Compound & Symmetry & Method & Remark & Result \\
\hline
PbFeO2 & P4/mmm & SevenNet-l3i5 (machine-learned potential) & doubtful: it relaxed to a cell whose proportions differ from the given one's by over 8% & unit-cell volume (Z = 1) 59.78 Å³; volume per atom 14.95 Å³ \\
Ba8Sn3GeP8 & P1 & GGA-PBEsol & - & unit-cell volume 605.1 Å³; number of atoms in the cell 20; volume per atom 30.26 Å³ \\
KBiO2 & C2/c & r²SCAN & - & unit-cell volume (16 atoms) 305.9 Å³ \\
Gd3Ir2In4 & P-6 & r²SCAN & - & unit-cell volume (9 atoms) 206.5 Å³; volume per atom 22.94 Å³ \\
TbRhSn & P-62m & r²SCAN & - & unit-cell volume 189.2 Å³; number of formula units Z 3 \\
Cd3F2Br4 & I4/mmm & PBEsol+D3(BJ) & - & unit-cell volume 519.0 Å³; number of atoms in the cell 18; volume per atom 28.83 Å³ \\
Ti5Si4 & Pnma & r²SCAN & - & unit-cell volume 542.9 Å³; number of formula units Z 4 \\
Nb3Ni4 & I4/mmm & MACE-MPA-0 (machine-learned potential) & - & unit-cell volume 196.9 Å³; number of atoms in the cell 14 \\
Ba2Ca3AuSb3 & P63cm & r²SCAN & - & unit-cell volume 610.4 Å³; number of atoms in the cell 18 \\
KPF6 & P63/m & r²SCAN & - & unit-cell volume (Z = 2) 223.0 Å³ \\
Sc2MgHf & P4/mmm & r²SCAN & - & unit-cell volume (Z = 1) 93.48 Å³; volume per atom 23.37 Å³ \\
In2GeF4 & I4/mmm & r²SCAN+rVV10 & - & unit-cell volume (Z = 2) 231.6 Å³; volume per atom 16.54 Å³ \\
Co3Ti(PO4)4 & Pm & r²SCAN+U & - & unit-cell volume (24 atoms) 272.6 Å³ \\
SrCaPt2Zn & Imm2 & HSE & - & unit-cell volume 224.4 Å³; number of formula units Z 2; volume per atom 22.44 Å³ \\
Sr3Ca2O5 & P63/mmc & r²SCAN & - & unit-cell volume 314.4 Å³; number of formula units Z 2 \\
MnNF & Pmn21 & DFT-LDA & - & unit-cell volume (6 atoms) 55.84 Å³ \\
Ge3SiO8 & P3221 & r²SCAN & - & unit-cell volume 479.5 Å³; number of formula units Z 3 \\
Ir6Pt2B8Br3 & P-1 & r²SCAN & - & unit-cell volume (38 atoms) 717.1 Å³ \\
LiAg5In2Al4Se12 & I-4 & MACE-MPA-0 (machine-learned potential) & - & unit-cell volume (Z = 2) 1265 Å³ \\
Ba2Sr2Cu & P4/mmm & AM05 & - & unit-cell volume 222.0 Å³; number of formula units Z 1 \\
Cd3Zn2Se4Te & Cm & GGA-PBEsol & - & unit-cell volume 535.2 Å³; number of formula units Z 2 \\
BaAgAs & P63/mmc & r²SCAN & - & unit-cell volume (Z = 2) 168.1 Å³; volume per atom 28.02 Å³ \\
ScHf2TaO8 & I-4 & r²SCAN & - & unit-cell volume 261.5 Å³; number of formula units Z 2 \\
AgTeF6 & Fm-3m & PET-MAD-S 1.6 (machine-learned potential) & - & unit-cell volume 644.4 Å³; number of atoms in the cell 32 \\